Task: estimate the DFT-HSE06 result for CaZn2F6 [P-31m].
Answer: optical permittivity ε_opt 2.14, refractive index 1.46, optical anisotropy Δn 0.028, below-gap reflectance 0.035 and high-frequency polarizability α∞ 7.66 Å³ per formula unit

Q: What does DFT-r2SCAN give for HgRb2O2 [I4/mmm, no. 139]?
A: The optical permittivity ε_opt is 2.95, the ionic permittivity is 3.35, the refractive index is 1.72, the optical anisotropy Δn is 0.215, the below-gap reflectance is 0.070 and the high-frequency polarizability α∞ is 11.5 Å³ per formula unit.